First-principles data

AuIn2 with 4 of 14 In atoms replaced by Sn / DFT (r2SCAN) / volume change vs. the unreacted elements: 2.02 % / ΔH_f: -0.2690 eV/atom / energy with respect to the most stable combination of other phases: 0.0029 eV/atom
O5RuW [Amm2, no. 38], -0.75% biaxial strain in the (100) plane / PBEsol+DMFT / Sommerfeld coefficient: 5.957 mJ/(mol K²)
Ba3Fe3N5 [P-1, no. 2] / DFT (r2SCAN) / E_hull: 15 meV/atom / cohesive energy of the solid: 4.56 eV atom⁻¹ / density of states at the Fermi energy: 0.19 per eV per atom / bare electronic specific heat coefficient γ: 5.1 mJ/(mol K²) / mass per unit volume: 5.80 g cm⁻³
In2SnZn2 [P2/m, no. 10] / DFT (r2SCAN) / E_hull: 126 meV/atom / cohesive energy of the solid: 2.08 eV atom⁻¹ / density of states at the Fermi energy: 0.38 per eV per atom / bare electronic specific heat coefficient γ: 4.55 mJ/(mol K²) / mass per unit volume: 7.08 g cm⁻³ / formation enthalpy with spin-orbit coupling: 0.120 eV atom⁻¹
Ni2PdY4 [I-42d, no. 122] / DFT (r2SCAN) / E_hull: 85 meV/atom / cohesive energy of the solid: 4.67 eV atom⁻¹ / density of states at the Fermi energy: 0.58 per eV per atom / bare electronic specific heat coefficient γ: 9.52 mJ/(mol K²) / mass per unit volume: 6.08 g cm⁻³
Ag2ZnAl [Imm2] / DFT (r2SCAN) / E_hull: 31 meV/atom / cohesive energy of the solid: 2.72 eV atom⁻¹ / density of states at the Fermi energy: 0.18 per eV per atom / bare electronic specific heat coefficient γ: 1.72 mJ/(mol K²) / mass per unit volume: 8.09 g cm⁻³
MoO6V2 [P4_2/mnm, no. 136] / PBEsol+DMFT / Sommerfeld coefficient: 25.641 mJ/(mol K²)
α-chromium(III) oxide (Cr2O3) / r2SCAN+U / C_v(50 K): 4.0 J/(mol K) / C_v(100 K): 21.5 J/(mol K) / C_v(200 K): 62.5 J/(mol K) / C_v(298 K): 87.5 J/(mol K) / C_v(600 K): 113.5 J/(mol K) / C_v(1000 K): 120.5 J/(mol K); vs experimental value: heat capacity = 118.8 J/(mol K)
Y2CuSi3 [Fmmm] / DFT (r2SCAN) / E_hull: 0.0 meV/atom / cohesive energy of the solid: 5.16 eV atom⁻¹ / density of states at the Fermi energy: 0.26 per eV per atom / bare electronic specific heat coefficient γ: 3.72 mJ/(mol K²) / mass per unit volume: 4.83 g cm⁻³
Au3Cu2La2 [Cmcm, no. 63] / DFT (r2SCAN) / E_hull: 43 meV/atom / cohesive energy of the solid: 4.30 eV atom⁻¹ / density of states at the Fermi energy: 0.59 per eV per atom / bare electronic specific heat coefficient γ: 9.80 mJ/(mol K²) / mass per unit volume: 10.84 g cm⁻³ / formation enthalpy with spin-orbit coupling: -0.619 eV atom⁻¹
YCoSb2 [P4/nmm], (100) surface, 8.5 Å film / PBEsol+DMFT / Sommerfeld coefficient: 16.016 mJ/(mol K²)
AgAu6 [P4/mmm, no. 123] / DFT (r2SCAN) / E_hull: 56 meV/atom / cohesive energy of the solid: 3.32 eV atom⁻¹ / density of states at the Fermi energy: 0.21 per eV per atom / bare electronic specific heat coefficient γ: 3.50 mJ/(mol K²) / mass per unit volume: 16.27 g cm⁻³ / formation enthalpy with spin-orbit coupling: 0.024 eV atom⁻¹
Sc6Ni16Ga7 [Fm-3m] / DFT (r2SCAN) / E_hull: 0.0 meV/atom / cohesive energy of the solid: 4.64 eV atom⁻¹ / density of states at the Fermi energy: 0.77 per eV per atom / bare electronic specific heat coefficient γ: 52.8 mJ/(mol K²) / mass per unit volume: 7.22 g cm⁻³
GeNi3 [P6_3/mmc, no. 194] / DFT (r2SCAN) / E_hull: 34 meV/atom / cohesive energy of the solid: 4.67 eV atom⁻¹ / density of states at the Fermi energy: 0.52 per eV per atom / bare electronic specific heat coefficient γ: 4.92 mJ/(mol K²) / mass per unit volume: 9.36 g cm⁻³
La2Pd3PtSi4 [P-4m2, no. 115] / DFT (r2SCAN) / E_hull: 45 meV/atom / cohesive energy of the solid: 5.44 eV atom⁻¹ / density of states at the Fermi energy: 0.51 per eV per atom / bare electronic specific heat coefficient γ: 11.9 mJ/(mol K²) / mass per unit volume: 8.20 g cm⁻³ / formation enthalpy with spin-orbit coupling: -0.983 eV atom⁻¹
LaCoNi [P-6m2] / DFT (r2SCAN) / E_hull: 128 meV/atom / cohesive energy of the solid: 4.49 eV atom⁻¹ / density of states at the Fermi energy: 0.15 per eV per atom / bare electronic specific heat coefficient γ: 1.05 mJ/(mol K²) / mass per unit volume: 7.32 g cm⁻³
stannite copper cadmium tin selenide (Cu2CdSnSe4) [I-42m, no. 121] / DFT (r2SCAN) / C_v(50 K): 81.6 J/(mol K) / C_v(100 K): 144.8 J/(mol K) / C_v(200 K): 182.4 J/(mol K) / C_v(298 K): 191.2 J/(mol K) / C_v(600 K): 197.6 J/(mol K) / C_v(1000 K): 199.2 J/(mol K)
Al2Au8Bi [C2/m, no. 12] / DFT (r2SCAN) / E_hull: 52 meV/atom / cohesive energy of the solid: 3.49 eV atom⁻¹ / density of states at the Fermi energy: 0.27 per eV per atom / bare electronic specific heat coefficient γ: 6.9 mJ/(mol K²) / mass per unit volume: 15.02 g cm⁻³ / formation enthalpy with spin-orbit coupling: -0.133 eV atom⁻¹
CuLaZn3 [Cmcm, no. 63] / DFT (r2SCAN) / E_hull: 39 meV/atom / cohesive energy of the solid: 2.75 eV atom⁻¹ / density of states at the Fermi energy: 0.66 per eV per atom / bare electronic specific heat coefficient γ: 7.85 mJ/(mol K²) / mass per unit volume: 7.06 g cm⁻³
tetragonal copper manganese arsenide (MnCuAs) / DFT (r2SCAN) / C_v(50 K): 26.4 J/(mol K) / C_v(100 K): 53.1 J/(mol K) / C_v(200 K): 68.1 J/(mol K) / C_v(298 K): 71.7 J/(mol K) / C_v(600 K): 74.1 J/(mol K) / C_v(1000 K): 74.4 J/(mol K)
Co4PtPd4 [I4/mmm], on the lattice of Co4PtNi4 / PBEsol+DMFT / Sommerfeld coefficient: 132.03 mJ/(mol K²)
IrLiSc2 [Fm-3m, no. 225] / DFT (r2SCAN) / E_hull: 0.0 meV/atom / cohesive energy of the solid: 4.88 eV atom⁻¹ / density of states at the Fermi energy: 0.59 per eV per atom / bare electronic specific heat coefficient γ: 5.52 mJ/(mol K²) / mass per unit volume: 6.93 g cm⁻³ / formation enthalpy with spin-orbit coupling: -0.695 eV atom⁻¹
SrTiSi3O9 [P-6c2] / DFT (r2SCAN) / entropy of lattice vibrations at 50 K: 15 J/(mol K) / entropy of lattice vibrations at 100 K: 56 J/(mol K) / entropy of lattice vibrations at 200 K: 146 J/(mol K) / entropy of lattice vibrations at 298 K: 225 J/(mol K) / entropy of lattice vibrations at 600 K: 413 J/(mol K) / entropy of lattice vibrations at 1000 K: 575 J/(mol K)
manganese metasilicate clinopyroxene (MnSiO3) / r2SCAN+U / C_v(50 K): 12.0 J/(mol K) / C_v(100 K): 34.0 J/(mol K) / C_v(200 K): 66.0 J/(mol K) / C_v(298 K): 85.0 J/(mol K) / C_v(600 K): 110.0 J/(mol K) / C_v(1000 K): 119.0 J/(mol K); vs experimental value: MnSiO3 (P-1): heat capacity = 86.4 J/(mol K) (298 K)
IrNb, film, in (101) orientation,, about 9 Å thick / PBEsol+DMFT / Sommerfeld coefficient: 4.180 mJ/(mol K²)
NbRu2Si [P4/mmm, no. 123] / DFT (r2SCAN) / E_hull: 61 meV/atom / cohesive energy of the solid: 6.44 eV atom⁻¹ / density of states at the Fermi energy: 0.64 per eV per atom / bare electronic specific heat coefficient γ: 6.08 mJ/(mol K²) / mass per unit volume: 9.59 g cm⁻³
AgAl6Co5 [Cmmm, no. 65] / PBEsol+DMFT / Sommerfeld coefficient: 40.32 mJ/(mol K²)
Cr2O8SnTe [Cmmm, no. 65] / r2SCAN+U / C_v(50 K): 17 J/(mol K) / C_v(100 K): 68 J/(mol K) / C_v(200 K): 158 J/(mol K) / C_v(298 K): 212 J/(mol K) / C_v(600 K): 271 J/(mol K) / C_v(1000 K): 289 J/(mol K)
Ca2GaPt3Si4 [P-4m2, no. 115] / DFT (r2SCAN) / E_hull: 6 meV/atom / cohesive energy of the solid: 5.15 eV atom⁻¹ / density of states at the Fermi energy: 0.35 per eV per atom / bare electronic specific heat coefficient γ: 8.3 mJ/(mol K²) / mass per unit volume: 8.04 g cm⁻³ / formation enthalpy with spin-orbit coupling: -0.864 eV atom⁻¹
In2RuY6 [Pmm2, no. 25] / DFT (r2SCAN) / E_hull: 34 meV/atom / cohesive energy of the solid: 4.42 eV atom⁻¹ / density of states at the Fermi energy: 1.02 per eV per atom / bare electronic specific heat coefficient γ: 21.60 mJ/(mol K²) / mass per unit volume: 5.72 g cm⁻³
MgPt2V [P4/mmm, no. 123] / DFT (r2SCAN) / E_hull: 42 meV/atom / cohesive energy of the solid: 5.19 eV atom⁻¹ / density of states at the Fermi energy: 0.41 per eV per atom / bare electronic specific heat coefficient γ: 3.88 mJ/(mol K²) / mass per unit volume: 12.9 g cm⁻³ / formation enthalpy with spin-orbit coupling: -0.733 eV atom⁻¹
ordered CaZn2Ge0.5Si1.5 [P-4m2, no. 115] / DFT (r2SCAN) / E_hull: 55 meV/atom / cohesive energy of the solid: 3.11 eV atom⁻¹ / density of states at the Fermi energy: 0.17 per eV per atom / bare electronic specific heat coefficient γ: 2.00 mJ/(mol K²) / mass per unit volume: 4.54 g cm⁻³